{"compound": "B20 nickel monosilicide", "system": "Co interstitial (Coᵢ)", "method": "r2SCAN", "remark": "with one Ni atom pushed out of its site", "volume that one added Co atom takes up [Å³]": 14.7}